Calculated properties

[Boltzmann equation in r2SCAN+D4, with W's mass set to 96] As3S3SeSi3W2 in P-6, temperature: 300, mass of: W, mass: 96.0: average lattice thermal conductivity at 300 K (BTE, r2SCAN) with the atomic mass of one element changed = 57.93 W/m·K, largest eigenvalue of κ_lat (r2SCAN, phonon BTE, T = 300 K, one element's mass altered) = 86.17 W/m·K, lattice thermal conductivity along the least conductive direction at 300 K (BTE, r2SCAN, one element's atomic mass modified) = 1.43 W/m·K, κL,max/κL,min at 300 K (r²SCAN, BTE, mass of one element modified) = 60.24, orientationally averaged lattice thermal conductivity κl at 300 K with monoisotopic elements and mass substitution on one species (Peierls–Boltzmann equation, r2SCAN) = 59.48 W/m·K, mean phonon Γ/ω at 300 K (r2SCAN BTE, atomic mass of one species altered) = 0.22 %
[Boltzmann equation in r2SCAN+rVV10, with As's mass set to 121.8] GaGe2As in I-42d, temperature: 300, mass of: As, mass: 121.8: average lattice thermal conductivity at 300 K (BTE, r2SCAN) with the atomic mass of one element changed = 24.76 W/m·K, largest eigenvalue of κ_lat (r2SCAN, phonon BTE, T = 300 K, one element's mass altered) = 25.21 W/m·K, lattice thermal conductivity along the least conductive direction at 300 K (BTE, r2SCAN, one element's atomic mass modified) = 23.84 W/m·K, κL,max/κL,min at 300 K (r²SCAN, BTE, mass of one element modified) = 1.06, orientationally averaged lattice thermal conductivity κl at 300 K with monoisotopic elements and mass substitution on one species (Peierls–Boltzmann equation, r2SCAN) = 25.73 W/m·K, mean phonon Γ/ω at 300 K (r2SCAN BTE, atomic mass of one species altered) = 0.50 %
[Boltzmann equation in r2SCAN+rVV10, with Hg's mass set to 112.4] AsHgInSe in R3m, temperature: 300, grain: 20, mass of: Hg, mass: 112.4 (remark: without scattering by electrons): average lattice thermal conductivity at 300 K (BTE, r2SCAN) with the atomic mass of one element changed = 1.74 W/m·K, largest eigenvalue of κ_lat (r2SCAN, phonon BTE, T = 300 K, one element's mass altered) = 1.89 W/m·K, lattice thermal conductivity along the least conductive direction at 300 K (BTE, r2SCAN, one element's atomic mass modified) = 1.43 W/m·K, κL,max/κL,min at 300 K (r²SCAN, BTE, mass of one element modified) = 1.32, orientationally averaged lattice thermal conductivity κl at 300 K with monoisotopic elements and mass substitution on one species (Peierls–Boltzmann equation, r2SCAN) = 1.74 W/m·K, κL along a at 300 K (BTE, r2SCAN, one element's mass modified) = 1.89 W/m·K